compound  space group  method  film's extinction coefficient k at 365 nm  film's refractive index n at 365 nm
NbRe4N3  #187  r2SCAN, with independent particles  3.06  4.04
post-perovskite calcium iridate  -  r2SCAN, with independent particles  0.78  2.67
manganese tetraboride (MnB4)  #71  r2SCAN, with independent particles  2.24  3.84
ScPdSn  P-62c  r2SCAN, with independent particles  2.76  2.63
ThPt2  I4/mmm  r2SCAN, with independent particles  3.35  2.97